Calculated properties

Crystal  Space group  System  Functional  Relative change in volume ΔV/V_0 [%]
Pd3InSn2  P-6m2  at 2 GPa  r2SCAN  -1.681
trigonal Ba3Au2Zn2P4  P-3m1  at 8 GPa  r2SCAN  -9.411
tetragonal Ag4In3  I4/mmm  at 10 GPa  r2SCAN  -9.771